trigonal Zn3In2S6 (No. 156); DFT (PBE); unit cell volume (11 atoms): 242.8 Å³; volume per atom: 22.07 Å³
hexagonal LiIrS2 (No. 194); DFT (r2SCAN); conventional cell volume (8 atoms): 134.9 Å³
tetragonal SmPd4Ag5 (No. 123); DFT (r2SCAN); unit cell volume (20 atoms): 344.6 Å³
monoclinic Ba2ZnV2O8 (No. 14); DFT (r2SCAN); unit cell volume (Z = 4): 799.8 Å³
trigonal Ga2BP3 (No. 156); SCAN; cell volume (Z = 1): 103.5 Å³
orthorhombic Ca3ZrO5 (No. 36); DFT (r2SCAN); unit cell volume: 1947 Å³; number of atoms in the cell: 144; volume per atom: 13.52 Å³
rock salt caesium hydride (No. 225); r²SCAN+rVV10; unit-cell volume: 248.4 Å³; number of formula units Z: 4
Nb2MoS2Se4 (P3m1); r²SCAN+D3(BJ); cell volume V (9 atoms): 190.4 Å³
orthorhombic PdSnS (No. 29); PET-MAD-S 1.6 (machine-learned potential); unit-cell volume: 235.6 Å³; number of formula units Z: 4
rhombohedral MoAl4 (No. 166); MACE-MPA-0 (machine-learned potential); unit cell volume (hexagonal axes, 15 atoms): 240.2 Å³
trigonal InGaSe2 (No. 156); vdW-DF-cx; volume of the conventional unit cell: 222.2 Å³; number of formula units Z: 2
orthorhombic Mo2Ru3Cu2Rh (No. 38); DFT (r2SCAN); unit cell volume: 217.1 Å³; number of atoms in the cell: 16
WIn8 (I4/mmm); SG4; unit cell volume: 409.1 Å³; number of atoms in the cell: 18
Cl4O7 (P1); r²SCAN+D4; cell volume V: 197.1 Å³; number of atoms in the cell: 11; volume per atom: 17.92 Å³
TaSbO5 (I4mm); DFT (PBE); volume of the conventional unit cell (14 atoms): 263.2 Å³
monoclinic Rb6V2O7 (No. 14); PBE+U; conventional cell volume (30 atoms): 655.2 Å³